First-principles data

HSE03 gives B2 rhodium aluminide [Pm3̄m, #221] a conventional cell volume (Z = 1) of 26.21 Å³ and a volume per atom of 13.11 Å³. r2SCAN predicts that Rb₂LiTlF₆ [Fm3̄m, #225] has a volume of the unit cell of 613.2 Å³, a number of atoms in the cell of 40 and a volume per atom of 15.33 Å³. PBEsol gives Cs₅KH₄F₂ [C2/m, #12] a conventional cell volume of 662.2 Å³ and a number of formula units Z of 2. vdW-DF-cx predicts that Ca₃NbN₃ [Cmcm, #63] has a unit cell volume (Z = 4) of 471.2 Å³. r2SCAN gives WAlO4 [Pmmm] a volume of the conventional unit cell of 122.9 Å³ and a number of formula units Z of 2. r2SCAN gives yttrium monosilicide (YSi) [Pnma, #62] a cell volume V (8 atoms) of 173.7 Å³. PET-OMAD-S (machine-learned potential) gives ScIn₃Al₂N₆ [Cm, #8] a unit cell volume (Z = 2) of 323.9 Å³ and a volume per atom of 13.50 Å³. HSE06+D3(BJ) gives As₂SSe₂ [C2/m, #12] a conventional cell volume (Z = 4) of 436.0 Å³. r2SCAN predicts that CuCrZrSe₄ [P4₁22, #91] has a cell volume of 612.1 Å³, a number of atoms in the cell of 28 and a volume per atom of 21.86 Å³. r2SCAN predicts that SiBS₃ [P3̄, #147] has a cell volume (10 atoms) of 210.1 Å³ and a volume per atom of 21.01 Å³. r2SCAN gives V₂Ni₃ [I4/mmm, #139] a unit cell volume (Z = 2) of 113.6 Å³. r2SCAN predicts that MgFeAlH₆ [F4̄3m, #216] has a conventional cell volume of 237.6 Å³ and a number of formula units Z of 4. r2SCAN predicts that Li2TmPd2 [I4/mmm] has a volume of the unit cell (Z = 2) of 170.2 Å³. HSE06 gives CdHgZn₂Se₄ [P4̄2m, #111] a volume of the conventional unit cell of 208.3 Å³ and a number of formula units Z of 1. PBE gives corundum-type In2O3 [R-3c] a unit cell volume (hexagonal axes, Z = 6) of 397.5 Å³. PBEsol gives Pd₆AlSb [Amm2, #38] (remark: doubtful: it relaxed to a cell whose proportions differ from the given one's by over 8%) a volume of the unit cell (Z = 6) of 722.0 Å³. HISS predicts that HgCd₂Sn₂Te₅ [Imm2, #44] has a cell volume of 586.0 Å³ and a number of atoms in the cell of 20. MACE-MPA-0 (machine-learned potential) predicts that CrW₂Ni₉ [P3̄m1, #164] has a unit cell volume of 142.0 Å³ and a number of atoms in the cell of 12. PBEsol predicts that HgGe₄S₅ [I4/mmm, #139] has a unit cell volume (Z = 2) of 388.2 Å³ and a volume per atom of 19.41 Å³. r2SCAN gives ZrTaV2O6 [R3] a conventional cell volume (hexagonal axes) of 344.2 Å³, a number of atoms in the cell of 30 and a volume per atom of 11.47 Å³. r2SCAN+D3(BJ) gives Ta₂SnTe₃S₃ [Cm, #8] a volume of the unit cell of 449.9 Å³, a number of atoms in the cell of 18 and a volume per atom of 24.99 Å³. PBE predicts that RuCoNiSi₆ [I4mm, #107] has a unit cell volume of 247.3 Å³, a number of atoms in the cell of 18 and a volume per atom of 13.74 Å³. SevenNet-l3i5 (machine-learned potential) predicts that Sr2AgAuCu2Si4 [C222] has a unit cell volume (20 atoms) of 380.6 Å³ and a volume per atom of 19.03 Å³. MACE-MPA-0 (machine-learned potential) predicts that GaPO4 [I-4] has a volume of the conventional unit cell of 192.2 Å³ and a number of atoms in the cell of 12. HSEsol predicts that Na₂MgMn₂P₂F₂ [I4/mmm, #139] has a volume of the unit cell of 270.2 Å³ and a number of formula units Z of 2. HISS predicts that Sn₂Ge₅Si [P3m1, #156] has a volume of the conventional unit cell of 199.4 Å³ and a number of formula units Z of 1. r2SCAN predicts that Li₂BAsO₄ [Cc, #9] has a cell volume of 433.0 Å³, a number of formula units Z of 4 and a volume per atom of 13.53 Å³. r2SCAN predicts that TiSiSb [P4/nmm, #129] has a volume of the conventional unit cell of 107.6 Å³ and a number of formula units Z of 2. r2SCAN gives potassium pyrotellurite (K₂Te₂O₅) [P2₁/c, #14] a cell volume V (Z = 4) of 647.3 Å³. HSE06+D3 gives LiSbS [P4/nmm] a unit-cell volume of 127.7 Å³ and a number of formula units Z of 2. PBEsol gives nickel monosilicide (NiSi) [I4₁/amd, #141] a volume of the conventional unit cell (8 atoms) of 88.20 Å³. r2SCAN+rVV10 gives Ir₂SnSb [Pmc2₁, #26] a volume of the conventional unit cell of 150.2 Å³, a number of atoms in the cell of 8 and a volume per atom of 18.77 Å³.